Simulation summary

1. rhombohedral Zn3InGaO6 (space group R3m, #160): r²SCAN conventional cell volume (hexagonal axes) 387.5 Å³, number of atoms in the cell 33, volume per atom 11.74 Å³
2. Mg5Y3 (space group I4/mmm): PBEsol conventional cell volume 406.3 Å³, number of formula units Z 2, volume per atom 25.39 Å³
3. ordered inverse spinel zinc orthostannate (space group P4_122, #91): HSE06 conventional cell volume (Z = 4) 325.4 Å³
4. triclinic ordered MgSi0.5Ge0.5P0.5Sb1.5 (space group P1, #1): optB86b-vdW conventional cell volume 226.9 Å³, number of atoms in the cell 8, volume per atom 28.37 Å³
5. hexagonal MnPtGa: BLYP conventional cell volume 96.18 Å³, number of atoms in the cell 6, volume per atom 16.03 Å³
6. cubic Ho3Pd8Bi4 (space group Fm-3m, #225): r²SCAN conventional cell volume 2426 Å³, number of atoms in the cell 120
7. Ti4Co3IrGe4 (space group Pm): PBEsol conventional cell volume 165.4 Å³, number of formula units Z 1
8. orthorhombic PbLaCuS3 (space group Pnma, #62): r²SCAN conventional cell volume 536.2 Å³, number of atoms in the cell 24, volume per atom 22.34 Å³
9. Bi2WO6 (space group Pca21): r²SCAN conventional cell volume (Z = 4) 499.7 Å³
10. tetragonal Pd7GaAs2 (space group I4/mmm, #139): r²SCAN conventional cell volume 317.4 Å³, number of formula units Z 2
11. FeCo2Mn2 (space group I4/mmm): MACE-MPA-0 (machine-learned potential) conventional cell volume (Z = 2) 108.5 Å³, volume per atom 10.85 Å³
12. orthorhombic Sr2Mg4Pt2SnPb (space group Amm2, #38): PBEsol conventional cell volume 489.6 Å³, number of atoms in the cell 20